{"compound": "PuIn2Bi", "space_group": "P4/mmm", "method": "r2SCAN+rVV10", "total magnetic moment per formula unit [μB]": 0.00}
{"compound": "Cs3LiMn2Br9", "space_group": "P-3m1", "method": "r2SCAN+U+rVV10", "total magnetic moment per formula unit [μB]": 9.0}
{"compound": "tetragonal TlLaHfO4", "space_group": "P4/nmm", "method": "r2SCAN+rVV10", "total magnetic moment per formula unit [μB]": 0.00}
{"compound": "monoclinic Tl3Hg2USe6", "space_group": "C2/m", "method": "r2SCAN+rVV10", "total magnetic moment per formula unit [μB]": 0.00}
{"compound": "tetragonal PCl6", "space_group": "I4/m", "method": "r2SCAN+D4", "total magnetic moment per formula unit [μB]": 0.00}
{"compound": "orthorhombic EuZnSi", "space_group": "Immm", "method": "LDA (VWN)", "remark": "another spin order may be lower", "total magnetic moment per formula unit [μB]": 6.95}
{"compound": "trigonal Pd2Ni", "space_group": "P-3m1", "method": "vdW-DF2", "remark": "other calculations of this phase find no net moment", "total magnetic moment per formula unit [μB]": 1.47}
{"compound": "TlPaF6", "space_group": "Fm-3m", "method": "r2SCAN", "total magnetic moment per formula unit [μB]": 0.00}
{"compound": "monoclinic Co3V2O8 (cobalt(II) orthovanadate)", "space_group": "C2/m", "method": "r2SCAN+U", "total magnetic moment per formula unit [μB]": 0.00}
{"compound": "Ba2MgAs2O6", "space_group": "R-3m", "method": "r2SCAN+rVV10", "total magnetic moment per formula unit [μB]": 0.00}
{"compound": "rhombohedral Ti2Co3Ag", "space_group": "R-3m", "method": "revTPSS", "remark": "doubtful; another spin order may be lower", "total magnetic moment per formula unit [μB]": 2.60}
{"compound": "tetragonal CoNiHg2", "space_group": "P4/mmm", "method": "PBEsol+SOC", "remark": "not the ground state", "total magnetic moment per formula unit [μB]": 1.24}